Simulation summary

With r²SCAN+rVV10, we obtain for melt-quenched amorphous Si0.57H0.43 (mass density 1.706 g cm⁻³) (remark: a learned potential made the glass; this method failed its lab check; its conductivities tend to be low) an Allen-Feldman thermal conductivity at room temperature of 0.421 W m-1 K-1 and a 300 K thermal diffusivity of 0.266 mm²/s. With HSE06, we obtain for SnSiGe2 [P3m1] a computed HOMO-LUMO gap of 0.087 eV. With LDA, we obtain for ZrAsP [#129] a computed E_gap of 0.00 eV. With r²SCAN+rVV10, we obtain for C12H11N2O8V [P21/m] a hole effective mass along a of 2.1 mₑ and a mh* (∥ b) of 2.5 mₑ.